crystal, space group, system, method, remark, result, experiment
La3MgIn2, "P-3m1, No. 164", -, DFT-r2SCAN, -, elastic constant (C11) 87.5 GPa; elastic constant (C12) 31.3 GPa; elastic constant (C13) 18.2 GPa; elastic constant (C33) 97.2 GPa; elastic constant (C44) 19.1 GPa; elastic constant (C14) -13.3 GPa, -
"melt-quenched amorphous Si–Al–Ca–O–N (26 at.% Si, 9.2 at.% Al, 4.8 at.% Ca, 38.4 at.% O and 21.6 at.% N)", -, -, r²SCAN+rVV10, a learned potential made the glass, density 2.780 g/cm³; Young's modulus 128.046 GPa; mean coordination of the cations 4.299; mean bond length 1.849 Å; formation energy -2.336 eV/atom, -
Tl2Ag2F7, "Cmmm, No. 65", -, DFT-r2SCAN, -, permittivity at 633 nm (ε1) 2.9; permittivity at 633 nm (ε2) 2.0, -
ScCu4Al, F-43m, -, DFT-r2SCAN, -, bulk modulus 135 GPa, -
SrAg2AlSe4, "I222, No. 23", -, r²SCAN+rVV10, -, colour CIELAB (L*) 49; colour CIELAB (a*) 3; colour CIELAB (b*) -11; colour CIELAB (C*) 11, -
MnB2, P6/mmm, -, revTPSS, -, net magnetic moment 0.00 μB per atom, saturation moment per atom = 0.0633 μB (AlB2 type)
NiSi2(110)/Si(110) interface with Sn substituted for Si, -, areal density 1.59 × 10¹⁴ cm⁻², DFT-r2SCAN, an idealized interface; this method failed its lab check, "energy relative to the main interface site (in place of Si, in the interior of NiSi2) 0.82 eV", -
Pd2SeBr2, "I4_1/amd, No. 141", -, r²SCAN+rVV10, -, electron density of states mass 3.1 m_e; effective density of conduction states at 300 K 1.3e+20 per cm³; distance to the next conduction band 0.77 eV; hole mass 0.85 m_e; hole density of states mass 1.7 m_e; effective density of valence states at 300 K 5.6e+19 per cm³, -